G₀W₀@r2SCAN, with spin-orbit coupling where it matters, averaged at 300 K, over all directions predicts that AgZn₂BO₄ in I-42m has a mean effective mass of conduction electrons from one-shot GW of 0.298 m₀.